Computed values

[r2SCAN+U] Ag3V4O12 in C2: volume of the unit cell = 551.0 Å³, number of atoms in the cell = 38, volume per atom = 14.50 Å³
[PBE] ZnCoO2 in #156 (remark: not the ground state): volume of the unit cell (Z = 1) = 48.29 Å³
[PBE] ScCuF4 in #166: volume of the unit cell (hexagonal axes) = 220.6 Å³, number of atoms in the cell = 18
[rev-vdW-DF2] Pd2TiTa in #99: volume of the unit cell = 63.77 Å³, number of formula units Z = 1
[r2SCAN+U] NiMn2O4 in Imma: volume of the unit cell (Z = 4) = 305.5 Å³, volume per atom = 10.91 Å³
[r2SCAN+rVV10] HfTl2S3 in #11: volume of the unit cell (12 atoms) = 301.0 Å³
[r²SCAN] MnTi3B4 in #6: volume of the unit cell (Z = 1) = 80.32 Å³
[r²SCAN] Y2Pt3Cu in R-3m: volume of the unit cell (hexagonal axes) = 324.5 Å³, number of atoms in the cell = 18, volume per atom = 18.03 Å³
[r²SCAN] AuGeN in #29: volume of the unit cell = 188.4 Å³, number of formula units Z = 4
[PBE] B2 AlIr in Pm-3m: volume of the unit cell = 27.45 Å³, number of formula units Z = 1, volume per atom = 13.72 Å³
[r2SCAN+rVV10] Sc2Mg2Se5 in #12: volume of the unit cell (Z = 2) = 403.9 Å³
[r2SCAN+rVV10] Sc5Se3 in #62: volume of the unit cell (Z = 4) = 618.9 Å³
[PET-OMat-S (machine-learned potential)] NbLiO3 in #12: volume of the unit cell = 260.3 Å³, number of formula units Z = 4
[PBEsol] antiperovskite SnSc3C: volume of the unit cell (5 atoms) = 90.17 Å³, volume per atom = 18.03 Å³
[PBEsol] Ge2SnN4 in #9: volume of the unit cell (Z = 4) = 348.3 Å³
[LDA] Sr3CaS4 in #123: volume of the unit cell = 199.9 Å³, number of formula units Z = 1, volume per atom = 24.99 Å³
[PBE] Be4P2O5F8 in C2: volume of the unit cell = 864.9 Å³, number of formula units Z = 2, volume per atom = 22.76 Å³
[MACE-MPA-0 (machine-learned potential)] ordered Cd0.4Mg0.6Te0.1S0.3Se0.6 in #6: volume of the unit cell (20 atoms) = 556.7 Å³, volume per atom = 27.84 Å³
[r²SCAN] Cr4CuGeS8 in #216: volume of the unit cell (Z = 4) = 998.5 Å³
[r²SCAN] HfFeGa5 in P4/mmm: volume of the unit cell (7 atoms) = 110.0 Å³
[PET-OMAD-S (machine-learned potential)] Na2CdCl4 in Cmmm: volume of the unit cell (14 atoms) = 350.0 Å³, volume per atom = 25.00 Å³
[r2SCANh] SnCu16Ca7S16 in #164: volume of the unit cell (Z = 1) = 692.4 Å³
[GFN1-xTB (tight binding)] Bi3SbSeTe5 in #8: volume of the unit cell (20 atoms) = 592.1 Å³
[r²SCAN] IrAlPbO6 in #163: volume of the unit cell (Z = 2) = 204.3 Å³, volume per atom = 11.35 Å³